DFT results

When PdNi4 (I4/m) is calculated with PBEsol+DMFT, the electronic heat capacity coefficient γ is 123.40 mJ/(mol K²).

We ran PBEsol+DMFT on corundum-type Ti2O3 (R-3c) and found that its electronic heat capacity coefficient γ is 10.055 mJ/(mol K²).

When the (0001) surface of Ti3In2 (R-3m) (14.6 Å film) is calculated with PBEsol+DMFT, the electronic heat capacity coefficient γ is 20.760 mJ/(mol K²).

We ran PBEsol+DMFT on Nb2WAu2 (I4/mmm) and found that its electronic heat capacity coefficient γ is 6.740 mJ/(mol K²).

When Zr2FeIr (P4/mmm) is calculated with PBEsol+DMFT, the electronic heat capacity coefficient γ is 23.952 mJ/(mol K²).

We ran PBEsol+DMFT on TaNbZn4Tl2 (P4/mmm) (1 + 1 superlattice) and found that its electronic heat capacity coefficient γ is 5.688 mJ/(mol K²).

In the lab, NbN (phase not stated) shows a Sommerfeld coefficient of 2.6 mJ/(mol K²) (low-temperature specific heat). When δ-NbN is calculated with PBEsol+DMFT, the electronic heat capacity coefficient γ is 2.416 mJ/(mol K²).

When VHg (R-3m) is calculated with PBEsol+DMFT (remark: not the ground state), the electronic heat capacity coefficient γ is 27.16 mJ/(mol K²).

We ran PBEsol+DMFT on Ti2NiAg (P4/mmm) and found that its electronic heat capacity coefficient γ is 14.100 mJ/(mol K²).

We ran PBEsol+DMFT on LaPd2Si (R-3m) and found that its electronic heat capacity coefficient γ is 4.924 mJ/(mol K²).

When TaCo4Ga3 (I4/mmm) is calculated with PBEsol+DMFT, the electronic heat capacity coefficient γ is 48.184 mJ/(mol K²).

When TaV2Si6 (C222) (+1.5% biaxial strain in the (001) plane) is calculated with PBEsol+DMFT, the electronic heat capacity coefficient γ is 13.968 mJ/(mol K²).

When a (010)-oriented Y3CoTe surface (P21/m) (3.9 Å film) is calculated with PBEsol+DMFT, the electronic heat capacity coefficient γ is 12.920 mJ/(mol K²).

When NdCo2Cd (Pmma) is calculated with PBEsol+DMFT, the electronic heat capacity coefficient γ is 50.16 mJ/(mol K²).

When Hf8Ni3Ge (P422) is calculated with PBEsol+DMFT, the electronic heat capacity coefficient γ is 31.28 mJ/(mol K²).

When TiTa2Mo3 (P4/mmm) is calculated with PBEsol+DMFT, the electronic heat capacity coefficient γ is 18.498 mJ/(mol K²).

When NbCoSe2 (P-4m2) (+2.4% biaxial strain in the (001) plane) is calculated with PBEsol+DMFT, the electronic heat capacity coefficient γ is 13.624 mJ/(mol K²).

When CoNi7B4 (Amm2) (+2% uniaxial strain along [001], other dimensions held) is calculated with PBEsol+DMFT, the electronic heat capacity coefficient γ is 29.09 mJ/(mol K²).

When TiTaCo6 (Pmm2) is calculated with PBEsol+DMFT, the electronic heat capacity coefficient γ is 64.728 mJ/(mol K²).

We ran PBEsol+DMFT on La2Rh2SiGeN2 (Imma) and found that its electronic heat capacity coefficient γ is 6.104 mJ/(mol K²).

We ran PBEsol+DMFT on TiCoGa2 (Cmcm) and found that its electronic heat capacity coefficient γ is 5.908 mJ/(mol K²).

When the (001) surface of YNi4As2 (P42/mnm) (3.7 Å film) is calculated with PBEsol+DMFT, the electronic heat capacity coefficient γ is 26.642 mJ/(mol K²).

When CrFe2S4 (P-1) is calculated with PBEsol+DMFT, the electronic heat capacity coefficient γ is 35.245 mJ/(mol K²).

When RuCo6 (C2/m) (+0.5% biaxial strain in the (100) plane) is calculated with PBEsol+DMFT, the electronic heat capacity coefficient γ is 62.643 mJ/(mol K²).

We ran PBEsol+DMFT on Lu3Ru2Al (P4/mmm) (-3.6% biaxial strain in the (001) plane) and found that its electronic heat capacity coefficient γ is 6.822 mJ/(mol K²).

When NiSnIn (Imma) is calculated with PBEsol+DMFT, the electronic heat capacity coefficient γ is 3.720 mJ/(mol K²).

We ran PBEsol+DMFT on Ta3Fe (P4/mmm) and found that its electronic heat capacity coefficient γ is 9.080 mJ/(mol K²).

When HfZrNiGa3 (R3m) is calculated with PBEsol+DMFT, the electronic heat capacity coefficient γ is 12.072 mJ/(mol K²).

When a 2D sheet of HfVS2Se2 (C2/m) (1 layer) is calculated with PBEsol+DMFT, the electronic heat capacity coefficient γ is 25.074 mJ/(mol K²).

We ran PBEsol+DMFT on Ni7Sn (P-6m2) (-2.4% biaxial strain in the (0001) plane) and found that its electronic heat capacity coefficient γ is 87.84 mJ/(mol K²).

We ran PBEsol+DMFT on Sc5RuAl4 (P4/mmm) and found that its electronic heat capacity coefficient γ is 9.52 mJ/(mol K²).

When Fe4STe3 (P4mm) is calculated with PBEsol+DMFT, the electronic heat capacity coefficient γ is 63.312 mJ/(mol K²).